Simulation summary

Within hybrid DFT (HSE06), the (0001) facet of platinum diselenide (PtSe$_2$) (R-3m) (Se termination above Pt, Se and Se, from the bulk band edges) is found to have a surface ionization potential (IP) of 5.1 eV.